With PET-OMat-S (machine-learned potential), we obtain for Al substituting for Ge in Ag2In2GeSe6 [Cc] (1 in 4) a substitution energy of -0.94 eV. With r²SCAN, we obtain for Ti2CrIr2AuAl2 [#115] a μ_Ti of -0.28 Bohr magnetons, a μ_Cr of 1.61 Bohr magnetons and a μ_Au of -0.03 Bohr magnetons. Calculations on La8Co2C (lanthanum cobalt carbide) [#12] with r²SCAN yield a bulk modulus B of 21 GPa. Calculations on GaGe3N5 [#6] (spin polarization neglected) with r²SCAN yield a calculated smallest direct band-gap energy E_g,dir of 1.28 eV. Calculations on Sb2TeS5 [#63] with r2SCAN + SOC (remark: The undoped crystal's own electrons and holes change the coefficient by 10 μV/K or more up to 10¹⁹ per cm³ at 600 K and up to 10²⁰ at 900 K, and the second set's often at heavier doping and lower temperature too. Those values, of which some even have their sign reversed, hang on the gap, and on giving electrons and holes the same relaxation time. r2SCAN usually makes a gap too narrow) yield a thermoelectric power of the undoped crystal parallel to the c axis at 300 K of -444 uV/K, a thermoelectric power of the undoped crystal parallel to the c axis at 600 K of -193 uV/K and a thermoelectric power of the undoped crystal parallel to the c axis at 900 K of -68 uV/K. With r2SCAN+rVV10, we obtain for Ba2PtBi3 [Fmmm] a N(E_F) of 0.51 per eV per atom. Calculations on HfZrTiTeS5 [#1] with rVV10 yield a lowest optical-branch frequency at the BZ center (negative for an imaginary mode) of 56.87 cm^-1. With r²SCAN, we obtain for calcite-type scandium borate [#167] (calculated at 600 K) a 50% thermal conductivity accumulation frequency at 100 nm grain size of 150 cm^-1 and a 90% thermal conductivity accumulation frequency at 100 nm grain size of 318 cm^-1. With r²SCAN, we obtain for Ti2MnPt2CuGa2 [#115] a ρλ product along the least favorable axis of 31.9 ×10⁻¹⁶ Ω m². Calculations on epsilon-dititanium nitride [#136] (calculated at 600 K) with r²SCAN (remark: metallic, and in good metals electrons carry most of the heat; by r2SCAN, their part is 32 W/(m K) at 300 K; the lattice part leaves out scattering by electrons, so may be too high) yield an a-axis phonon thermal conductivity κ_ph of 24 W m⁻¹ K⁻¹, a b-direction phonon thermal conductivity k_ph of 24 W m⁻¹ K⁻¹ and a LTC along the c-axis of 30 W m⁻¹ K⁻¹. With r2SCAN+U, we obtain for Ba2V5O9 [P4/mmm] a N(E_F) of 0.097 per eV per atom. With r²SCAN, we obtain for ScAgAlSn [Pmmm] (remark: without LO-TO splitting) a highest-frequency Γ mode without LO–TO splitting of 266 cm^-1. Calculations on hafnium (10-10) [P6_3/mmc]/zinc antimonate (101) [P4_2/mnm] with r2SCAN+rVV10 (remark: this method failed a lab check: work of separation) yield a work of separation (WoS) of 6.89 J/m^2. Calculations on BaVNiP2 (barium vanadium nickel phosphide) [#119] with SevenNet-0 (machine-learned potential) yield a lowest optical-branch frequency at the BZ center (negative for an imaginary mode) of 82.30 cm^-1. Calculations on Sr2FeScO5 (strontium iron scandium oxide) [#36] (calculated at 600 K) with r2SCAN+U yield a 100 × F_cubic/F_harmonic at classical thermal displacements of 23, a four-phonon share of heat-carrying phonon scattering in per cent of 12 and a Wigner coherence term as a percentage of total κ_L of 26. With r2SCAN+rVV10, we obtain for Cu2CdSnTe3S [Cm] a calculated electronic band gap of 0.17 eV. With r²SCAN, we obtain for Si2H4O2SSe [#7] (remark: doubtful: it includes the strain energy of another functional's geometry) an E_form of -0.48 eV atom⁻¹. With HSE06, we obtain for NdTaO4 [C2/c] (remark: 4f levels left out) a calculated smallest direct band-gap energy E_g,dir of 5.87 eV, a calculated electronic band gap E_g with SOC included of 5.66 eV and a calculated minimum direct band gap with spin-orbit coupling of 5.84 eV. With HSE06, we obtain for Zr3SnN2 (zirconium tin nitride) [#194] a calculated electronic band gap of 0.00 eV. Calculations on Ni3Zn5 intermetallic [#65] with r²SCAN yield an ε_2 at 0.5 eV excluding the intraband (Drude) term of 73, an ε_2 at 0.75 eV excluding the intraband (Drude) term of 34, an ε_2 at 1 eV excluding the intraband (Drude) term of 25, an ε_2 at 1.25 eV excluding the intraband (Drude) term of 19, an ε_2 at 1.5 eV excluding the intraband (Drude) term of 16 and an ε_2 at 2 eV excluding the intraband (Drude) term of 10. With r²SCAN, we obtain for a Si antisite on the Hf site in a-HfSiO (atomic ratio Hf:Si:O = 16.7:16.7:66.7) (average over sites, Fermi level at the valence band maximum, relative to elemental Si and hexagonal close-packed Hf) (remark: the same calculation in HSE06 failed its lab check; a learned potential made the glass) a formation energy E^f[X^q] at q = +1 of 2.47 eV, a formation energy E^f[X^q] at q = 0 of 2.53 eV, a formation energy E^f[X^q] at q = -1 of 7.18 eV and a formation energy E^f[X^q] at q = -2 of 11.25 eV. Calculations on the 119Sn Mössbauer effect in BaCu4SnP2 (barium copper tin phosphide) [#123] with r²SCAN yield a Sn isomer shift δ (vs. CaSnO3 or SnO2) of 2.03 mm/s, an electric quadrupole splitting at the tin nucleus of 0.35 mm/s, an electric field gradient V_zz at Sn of -4.25 ×10²¹ V/m² and a quadrupole asymmetry parameter for tin of 0.00. With r²SCAN, we obtain for Na4MoO5 (sodium molybdenum oxide) [#79] an energy above the convex hull of 6 meV per atom, a cohesive energy (E_coh) of 4.47 eV atom⁻¹ and a ρ_calc of 3.59 g/cm3. Calculations on a molybdenum disulfide/zirconium nitride bromide heterobilayer with r2SCAN+rVV10 yield an interlayer binding energy of 15.4 meV/Å², an interlayer distance of 3.44 Å and an interface dipole of 0.0816 eV.